First-principles data

r²SCAN predicts that HoAl3C3 in P6_3/mmc (remark: 4f moments left out) has a total magnetic moment of 0.00 μB per formula unit.

HSE06+D3 predicts that Na2PtS2 in Cmc2_1 has a total magnetic moment of 0.00 μB per formula unit.

GGA-PBE gives V6AuSi in Pm-3 a total magnetic moment of 2.03 μB per formula unit.

r²SCAN gives Cd8Be3O11 in Cc a total magnetic moment of 0.00 μB per formula unit.

r2SCAN+U+rVV10 predicts that NaMnGeO4 in Pnma (remark: the magnetic order is undecided) has a total magnetic moment of 4.00 μB per formula unit.

r²SCAN predicts that ThSiTe in I4/mmm has a total magnetic moment of 0.00 μB per formula unit.

r²SCAN gives IrB in Cmcm a total magnetic moment of 0.00 μB per formula unit.

r²SCAN predicts that La3GdO in Pm-3m has a total magnetic moment of 0.00 μB per formula unit.

GGA-PBE gives V3Se4 in C2/m (remark: other calculations of this phase find no net moment) a total magnetic moment of 2.01 μB per formula unit.

r²SCAN predicts that CsRu2O5F in I4_1md has a total magnetic moment of 0.00 μB per formula unit.

PBE+U predicts that CoSiO3 in R-3 has a total magnetic moment of 0.00 μB per formula unit.

r2SCAN+rVV10 predicts that CsGaSe2 in I-4m2 has a total magnetic moment of 0.00 μB per formula unit.

r²SCAN predicts that Al3B4N in P3m1 has a total magnetic moment of 0.00 μB per formula unit.

r2SCAN+rVV10 gives SrPb2(BO3)2 in P-3 a total magnetic moment of 0.00 μB per formula unit.

r2SCAN+rVV10 predicts that Cr3CoTe8 in C2/m (remark: other calculations of this phase find no net moment) has a total magnetic moment of 7.96 μB per formula unit.

r2SCAN+rVV10 predicts that Rb3PaPu2S6 in C2/m has a total magnetic moment of 12.0 μB per formula unit.

r2SCAN+rVV10 gives Tb5Se4 in R-3m (remark: 4f moments left out) a total magnetic moment of 0.00 μB per formula unit.

r²SCAN predicts that montroydite (HgO) in Pnma has a total magnetic moment of 0.00 μB per formula unit.

r²SCAN gives BiRh2Te2 in P6_3/mmc a total magnetic moment of 0.00 μB per formula unit.

r²SCAN gives InVO4 in Cmcm a total magnetic moment of 0.00 μB per formula unit.

DFT-LDA predicts that BaCaZr2O6 in R3 has a total magnetic moment of 0.00 μB per formula unit.

HSE gives Li2BaGeO4 in I-42m a total magnetic moment of 0.00 μB per formula unit.

DFT-LDA gives Mn6ZnGaN2 in Fm-3m (remark: doubtful; other calculations of this phase find no net moment) a total magnetic moment of 6.24 μB per formula unit.

r2SCAN+rVV10 predicts that SiO(SeO3) in P21 has a total magnetic moment of 0.00 μB per formula unit.